With DFT-r2SCAN, we obtain for In2GaAlP4 (R3m) (on the lattice of In2GaAlAs4) a computed band-gap energy of 0.8 eV. When unstrained Al0.25Ga0.25In0.5P (alloy, F-43m) is measured, the band gap is 2.25 eV (disordered alloy, at direct-indirect crossover composition). Calculations on the Ag interstitial in 4H-SiC with DFT-HSE06 yield an Ec − ε(+/0) of 0.05 eV.